Computed values

DFT (r2SCAN) gives Ir3 Rh1 Si4 Y2 in P-4m2, no. 115 an imaginary dielectric function ε_2 (interband only) at 0.5 eV of 27, an imaginary dielectric function ε_2 (interband only) at 0.75 eV of 27, an imaginary dielectric function ε_2 (interband only) at 1 eV of 29, an imaginary dielectric function ε_2 (interband only) at 1.25 eV of 24, an imaginary dielectric function ε_2 (interband only) at 1.5 eV of 18 and an imaginary dielectric function ε_2 (interband only) at 2 eV of 15.
DFT (r2SCAN) predicts that Ag1 S8 Ta4 in P63/mmc, no. 194 has an imaginary dielectric function ε_2 (interband only) at 0.5 eV of 22, an imaginary dielectric function ε_2 (interband only) at 0.75 eV of 9.7, an imaginary dielectric function ε_2 (interband only) at 1 eV of 6.5, an imaginary dielectric function ε_2 (interband only) at 1.25 eV of 2.5, an imaginary dielectric function ε_2 (interband only) at 1.5 eV of 1.7 and an imaginary dielectric function ε_2 (interband only) at 2 eV of 2.0.
DFT (r2SCAN) predicts that C1 Rh1 Ru2 Sc1 in P4/mmm, no. 123 has an imaginary dielectric function ε_2 (interband only) at 0.5 eV of 23, an imaginary dielectric function ε_2 (interband only) at 0.75 eV of 20, an imaginary dielectric function ε_2 (interband only) at 1 eV of 17, an imaginary dielectric function ε_2 (interband only) at 1.25 eV of 16, an imaginary dielectric function ε_2 (interband only) at 1.5 eV of 18 and an imaginary dielectric function ε_2 (interband only) at 2 eV of 20.
DFT (r2SCAN) gives Ca1 Ga4 Mg8 in I4/mmm, no. 139 an imaginary dielectric function ε_2 (interband only) at 3 eV of 9.0 and an imaginary dielectric function ε_2 (interband only) at 5 eV of 2.2.
DFT (r2SCAN) gives Ag1 Au1 Pt1 in P3m1, no. 156 an imaginary dielectric function ε_2 (interband only) at 0.5 eV of 47, an imaginary dielectric function ε_2 (interband only) at 0.75 eV of 54, an imaginary dielectric function ε_2 (interband only) at 1 eV of 32, an imaginary dielectric function ε_2 (interband only) at 1.25 eV of 19, an imaginary dielectric function ε_2 (interband only) at 1.5 eV of 15 and an imaginary dielectric function ε_2 (interband only) at 2 eV of 15.
DFT (r2SCAN) predicts that Sr2IrPd3Sn4 in P-4m2 has an imaginary dielectric function ε_2 (interband only) at 0.5 eV of 41, an imaginary dielectric function ε_2 (interband only) at 0.75 eV of 46, an imaginary dielectric function ε_2 (interband only) at 1 eV of 41, an imaginary dielectric function ε_2 (interband only) at 1.25 eV of 30, an imaginary dielectric function ε_2 (interband only) at 1.5 eV of 20 and an imaginary dielectric function ε_2 (interband only) at 2 eV of 10.
DFT (r2SCAN) gives Cu4 Mg1 Sc1 Zn2 in P4/mmm, no. 123 an imaginary dielectric function ε_2 (interband only) at 3 eV of 10 and an imaginary dielectric function ε_2 (interband only) at 5 eV of 7.0.
DFT (r2SCAN) gives ordered Ta0.75Nb0.25Mn in Pmmm, no. 47 an imaginary dielectric function ε_2 (interband only) at 0.5 eV of 1.4, an imaginary dielectric function ε_2 (interband only) at 0.75 eV of 1.5, an imaginary dielectric function ε_2 (interband only) at 1 eV of 6.4, an imaginary dielectric function ε_2 (interband only) at 1.25 eV of 20, an imaginary dielectric function ε_2 (interband only) at 1.5 eV of 29 and an imaginary dielectric function ε_2 (interband only) at 2 eV of 37.
DFT (r2SCAN) predicts that Au1 Hf1 In1 Pd1 in F-43m, no. 216 has an imaginary dielectric function ε_2 (interband only) at 3 eV of 10 and an imaginary dielectric function ε_2 (interband only) at 5 eV of 11.
DFT (r2SCAN) gives Al2 Mg2 Sr1 in I4/mmm, no. 139 an imaginary dielectric function ε_2 (interband only) at 0.5 eV of 26, an imaginary dielectric function ε_2 (interband only) at 0.75 eV of 17, an imaginary dielectric function ε_2 (interband only) at 1 eV of 16, an imaginary dielectric function ε_2 (interband only) at 1.25 eV of 17, an imaginary dielectric function ε_2 (interband only) at 1.5 eV of 26 and an imaginary dielectric function ε_2 (interband only) at 2 eV of 17.
DFT (r2SCAN) gives Ag3 Al2 Zn4 in C2/m, no. 12 an imaginary dielectric function ε_2 (interband only) at 0.5 eV of 105, an imaginary dielectric function ε_2 (interband only) at 0.75 eV of 68, an imaginary dielectric function ε_2 (interband only) at 1 eV of 44, an imaginary dielectric function ε_2 (interband only) at 1.25 eV of 30, an imaginary dielectric function ε_2 (interband only) at 1.5 eV of 22 and an imaginary dielectric function ε_2 (interband only) at 2 eV of 17.
DFT (r2SCAN) predicts that CaAu11Si in C2/m has an imaginary dielectric function ε_2 (interband only) at 3 eV of 8.5 and an imaginary dielectric function ε_2 (interband only) at 5 eV of 5.0.
r2SCAN+rVV10 predicts that Ca2 Hg1 Sb1 in Amm2, no. 38 has an imaginary dielectric function ε_2 (interband only) at 3 eV of 13 and an imaginary dielectric function ε_2 (interband only) at 5 eV of 6.1.
r2SCAN+rVV10 predicts that Ge1 Ir1 S4 in C2/m, no. 12 has an imaginary dielectric function ε_2 (interband only) at 3 eV of 8.9 and an imaginary dielectric function ε_2 (interband only) at 5 eV of 8.1.
DFT (r2SCAN) gives Fe5 Ni2 in I4/mmm, no. 139 an imaginary dielectric function ε_2 (interband only) at 0.5 eV of 41, an imaginary dielectric function ε_2 (interband only) at 0.75 eV of 27, an imaginary dielectric function ε_2 (interband only) at 1 eV of 23, an imaginary dielectric function ε_2 (interband only) at 1.25 eV of 23, an imaginary dielectric function ε_2 (interband only) at 1.5 eV of 23 and an imaginary dielectric function ε_2 (interband only) at 2 eV of 22.
DFT (r2SCAN) gives In1 Mg4 Sn3 Sr2 in P-4m2, no. 115 an imaginary dielectric function ε_2 (interband only) at 0.5 eV of 9.1, an imaginary dielectric function ε_2 (interband only) at 0.75 eV of 11, an imaginary dielectric function ε_2 (interband only) at 1 eV of 8.3, an imaginary dielectric function ε_2 (interband only) at 1.25 eV of 13, an imaginary dielectric function ε_2 (interband only) at 1.5 eV of 13 and an imaginary dielectric function ε_2 (interband only) at 2 eV of 15.